Ca7HfN6 (space group Ibam) / r²SCAN / electron density of states mass 0.42 m_e / effective density of conduction states at 300 K 6.8e+18 per cm³ / distance to the next conduction band 1.07 eV / hole mass 2.2 m_e / hole density of states mass 2.6 m_e / effective density of valence states at 300 K 1e+20 per cm³
lithium strontium orthosilicate (space group P3_121) / r²SCAN / electron density of states mass 0.66 m_e / effective density of conduction states at 300 K 1.3e+19 per cm³ / distance to the next conduction band 0.45 eV / hole mass 6.4 m_e / hole density of states mass 9.4 m_e / effective density of valence states at 300 K 7.2e+20 per cm³
ordered Hf0.5Ti0.5O2 (space group I-4m2) / r²SCAN / electron density of states mass 1.7 m_e / effective density of conduction states at 300 K 5.7e+19 per cm³ / distance to the next conduction band 1.14 eV / hole mass 3.1 m_e / hole density of states mass 4.4 m_e / effective density of valence states at 300 K 2.3e+20 per cm³
C20H32CdN4O6S2 (space group P-1) / r2SCAN+rVV10 / electron density of states mass 12 m_e / effective density of conduction states at 300 K 9.8e+20 per cm³ / distance to the next conduction band 0.62 eV / hole mass 16 m_e / hole density of states mass 12 m_e / effective density of valence states at 300 K 1e+21 per cm³
FrTbO2 (space group P63/mmc) / r²SCAN / electron density of states mass 1.1 m_e / effective density of conduction states at 300 K 2.9e+19 per cm³ / distance to the next conduction band 0.34 eV / hole mass 1.3 m_e / hole density of states mass 1.4 m_e / effective density of valence states at 300 K 4.4e+19 per cm³
CrK3Pu2Se6 (space group C2/m) / r2SCAN+rVV10 / electron density of states mass 3.6 m_e / effective density of conduction states at 300 K 1.7e+20 per cm³ / distance to the next conduction band of its spin 0.00 eV / distance to the conduction bottom of the other spin 1.10 eV / hole mass 0.72 m_e / hole density of states mass 0.67 m_e
O6Pb2SbY (space group C2/c) / r²SCAN / electron density of states mass 0.47 m_e / effective density of conduction states at 300 K 8.2e+18 per cm³ / distance to the next conduction band 0.74 eV / hole mass 1.5 m_e / hole density of states mass 3.9 m_e / effective density of valence states at 300 K 1.9e+20 per cm³
LaN3Y2 (space group C2/m) / r²SCAN / electron density of states mass 0.53 m_e / effective density of conduction states at 300 K 9.7e+18 per cm³ / distance to the next conduction band 1.23 eV / hole mass 0.61 m_e / hole density of states mass 1.6 m_e / effective density of valence states at 300 K 5.1e+19 per cm³
Al2O11Se4 (space group Pc) / r²SCAN / electron density of states mass 9.8 m_e / effective density of conduction states at 300 K 7.6e+20 per cm³ / distance to the next conduction band 0.00 eV / hole mass 7.3 m_e / hole density of states mass 11 m_e / effective density of valence states at 300 K 8.7e+20 per cm³
RbTl3Cr2Cl9 (space group P-3m1) / r2SCAN+U+rVV10 / electron density of states mass 1.0 m_e / effective density of conduction states at 300 K 2.6e+19 per cm³ / distance to the next conduction band of its spin 0.13 eV / distance to the conduction bottom of the other spin 1.74 eV / hole mass 3.1 m_e / hole density of states mass 2.9 m_e
zinc arsenate (space group P2_1/c) / r²SCAN / electron density of states mass 0.33 m_e / effective density of conduction states at 300 K 4.9e+18 per cm³ / distance to the next conduction band 1.71 eV / hole mass 8.6 m_e / hole density of states mass 11 m_e / effective density of valence states at 300 K 9e+20 per cm³
C4H10N2S (space group P2_1/c) / r2SCAN+rVV10 / electron density of states mass 8.8 m_e / effective density of conduction states at 300 K 6.6e+20 per cm³ / distance to the next conduction band 0.00 eV / hole mass 2.6 m_e / hole density of states mass 4.0 m_e / effective density of valence states at 300 K 2e+20 per cm³
ordered Na0.5Li0.5CuCl2 (space group I-42m) / r²SCAN / electron density of states mass 0.40 m_e / effective density of conduction states at 300 K 6.4e+18 per cm³ / distance to the next conduction band 1.85 eV / hole mass 4.8 m_e / hole density of states mass 11 m_e / effective density of valence states at 300 K 9.5e+20 per cm³
BaLa2PtO5 (space group P4/mbm) / r²SCAN / electron density of states mass 1.3 m_e / effective density of conduction states at 300 K 3.5e+19 per cm³ / distance to the next conduction band 0.00 eV / hole mass 2.5 m_e / hole density of states mass 2.9 m_e / effective density of valence states at 300 K 1.2e+20 per cm³
Ag2Cl7KZn2 (space group R32) / r2SCAN+rVV10 / electron density of states mass 0.49 m_e / effective density of conduction states at 300 K 8.7e+18 per cm³ / distance to the next conduction band 0.84 eV / hole mass 2.3 m_e / hole density of states mass 6.6 m_e / effective density of valence states at 300 K 4.3e+20 per cm³
DyNa2S4Y (space group P2/m) / r²SCAN / electron density of states mass 1.3 m_e / effective density of conduction states at 300 K 3.6e+19 per cm³ / distance to the next conduction band 0.01 eV / hole mass 1.1 m_e / hole density of states mass 2.1 m_e / effective density of valence states at 300 K 7.9e+19 per cm³
CaMg3(CO3)4 (space group R32) / r²SCAN / electron density of states mass 2.5 m_e / effective density of conduction states at 300 K 9.9e+19 per cm³ / distance to the next conduction band 0.11 eV / hole density of states mass 29 m_e / effective density of valence states at 300 K 3.9e+21 per cm³ / distance to the next valence band 0.35 eV
Fe3Na7O8 (space group P-1) / r2SCAN+U / electron density of states mass 0.63 m_e / effective density of conduction states at 300 K 1.2e+19 per cm³ / distance to the next conduction band of its spin 0.25 eV / hole density of states mass 15 m_e / effective density of valence states at 300 K 1.5e+21 per cm³ / distance to the next valence band of its spin 0.06 eV
CuZn(SeO3)2 (space group P21/c) / r²SCAN / electron density of states mass 4.7 m_e / effective density of conduction states at 300 K 2.5e+20 per cm³ / distance to the next conduction band of its spin 0.04 eV / distance to the conduction bottom of the other spin 2.75 eV / hole mass 3.5 m_e / hole density of states mass 4.5 m_e
huangite Al6CaH12O28S4 / r2SCAN+rVV10 / electron density of states mass 0.51 m_e / effective density of conduction states at 300 K 9.1e+18 per cm³ / distance to the next conduction band 0.55 eV / hole mass 5.2 m_e / hole density of states mass 9.8 m_e / effective density of valence states at 300 K 7.7e+20 per cm³
Eu2Ge4K4O16U (space group P-1) / r²SCAN / electron density of states mass 14 m_e / effective density of conduction states at 300 K 1.4e+21 per cm³ / distance to the next conduction band of its spin 0.00 eV / distance to the conduction bottom of the other spin 1.24 eV / hole mass 16 m_e / hole density of states mass 7.1 m_e
RbK3Cd2Sn2 (space group Pm) / r²SCAN / electron density of states mass 0.81 m_e / effective density of conduction states at 300 K 1.8e+19 per cm³ / distance to the next conduction band 0.62 eV / hole mass 0.90 m_e / hole density of states mass 1.0 m_e / effective density of valence states at 300 K 2.6e+19 per cm³
Cl2F4K2Se (space group I4/mmm) / r²SCAN / electron density of states mass 5.5 m_e / effective density of conduction states at 300 K 3.3e+20 per cm³ / distance to the next conduction band 1.64 eV / hole mass 2.6 m_e / hole density of states mass 4.4 m_e / effective density of valence states at 300 K 2.3e+20 per cm³
BiLaO2Se (space group P2_1/m) / r²SCAN / electron density of states mass 2.6 m_e / effective density of conduction states at 300 K 1e+20 per cm³ / distance to the next conduction band 0.00 eV / hole mass 1.2 m_e / hole density of states mass 3.2 m_e / effective density of valence states at 300 K 1.4e+20 per cm³
Cl6MgRb4 (space group R-3c) / r2SCAN+rVV10 / electron density of states mass 0.44 m_e / effective density of conduction states at 300 K 7.3e+18 per cm³ / distance to the next conduction band 1.00 eV / hole mass 25 m_e / hole density of states mass 22 m_e / effective density of valence states at 300 K 2.5e+21 per cm³
LiO4PbTl (space group Imma) / r²SCAN / electron density of states mass 0.32 m_e / effective density of conduction states at 300 K 4.6e+18 per cm³ / distance to the next conduction band 2.16 eV / hole mass 2.4 m_e / hole density of states mass 5.3 m_e / effective density of valence states at 300 K 3e+20 per cm³
Cs2HfO12Te3 (space group R-3m) / r²SCAN / electron density of states mass 0.42 m_e / effective density of conduction states at 300 K 6.8e+18 per cm³ / distance to the next conduction band 3.14 eV / hole mass 2.9 m_e / hole density of states mass 8.5 m_e / effective density of valence states at 300 K 6.2e+20 per cm³
C11H15N3O6S (space group P21) / r2SCAN+rVV10 / electron density of states mass 9.8 m_e / effective density of conduction states at 300 K 7.7e+20 per cm³ / distance to the next conduction band 0.00 eV / hole mass 10 m_e / hole density of states mass 6.5 m_e / effective density of valence states at 300 K 4.1e+20 per cm³
C11H15NO7S2V (space group P-1) / r2SCAN+rVV10 / electron density of states mass 6.0 m_e / effective density of conduction states at 300 K 3.7e+20 per cm³ / distance to the next conduction band of its spin 0.02 eV / distance to the conduction bottom of the other spin 0.10 eV / hole mass 37 m_e / hole density of states mass 11 m_e
AgBe2CsF6 (space group C2/c) / r²SCAN / electron density of states mass 0.80 m_e / effective density of conduction states at 300 K 1.8e+19 per cm³ / distance to the next conduction band 1.59 eV / hole mass 30 m_e / hole density of states mass 17 m_e / effective density of valence states at 300 K 1.7e+21 per cm³
KO12Pu3Rb4 (space group Im-3m) / r²SCAN / electron density of states mass 1.3 m_e / effective density of conduction states at 300 K 3.6e+19 per cm³ / distance to the next conduction band of its spin 0.42 eV / distance to the conduction bottom of the other spin 0.47 eV / hole mass 4.8 m_e / hole density of states mass 3.9 m_e
CuFSSr (space group P4/nmm) / r²SCAN / electron density of states mass 0.37 m_e / effective density of conduction states at 300 K 5.5e+18 per cm³ / distance to the next conduction band 0.49 eV / hole mass 1.4 m_e / hole density of states mass 4.6 m_e / effective density of valence states at 300 K 2.5e+20 per cm³